DFT results

tetragonal LaTi<sub>4</sub>Pd<sub>2</sub> (space group P4/nmm)
functional: a learned potential, harmonic, on a structure that the potential relaxed and DFT didn't
upper-to-lower edge frequency ratio of the lowest phonon band gap (machine-learning potential, 1 if no gap): 1
vibrational zero-point energy calculated with a machine learning force field: 30.6 meV atom⁻¹
harmonic lattice entropy at 298 K from ML force field phonons: 243.6 J/(mol K)

monoclinic Ge<sub>2</sub>TeS<sub>6</sub> (space group C2)
functional: PET-MAD, harmonic, on a structure that the potential relaxed and DFT didn't
upper-to-lower edge frequency ratio of the lowest phonon band gap (machine-learning potential, 1 if no gap): 1.03
vibrational zero-point energy calculated with a machine learning force field: 39.3 meV atom⁻¹
harmonic lattice entropy at 298 K from ML force field phonons: 296.1 J/(mol K)

orthorhombic Ti<sub>2</sub>(CN<sub>2</sub>)N<sub>2</sub> (space group Immm)
functional: PET-MAD, harmonic, on a structure that the potential relaxed and DFT didn't
upper-to-lower edge frequency ratio of the lowest phonon band gap (machine-learning potential, 1 if no gap): 1.58
vibrational zero-point energy calculated with a machine learning force field: 96.7 meV atom⁻¹
harmonic lattice entropy at 298 K from ML force field phonons: 103.6 J/(mol K)

monoclinic Sc<sub>6</sub>Ge (space group C2/m)
functional: PET-OMat, harmonic, on a structure that the potential relaxed and DFT didn't
upper-to-lower edge frequency ratio of the lowest phonon band gap (machine-learning potential, 1 if no gap): 1
vibrational zero-point energy calculated with a machine learning force field: 29.3 meV atom⁻¹
harmonic lattice entropy at 298 K from ML force field phonons: 236.6 J/(mol K)